Calculated properties

At the PBEsol level, Ti2GaZn3 (R-3m) shows a D(E) averaged from about 0.4 eV below to about 0.4 eV above E_F of 0.930 states/eV per atom and a maximum spin magnetic moment on a single atom of 0.000 μB.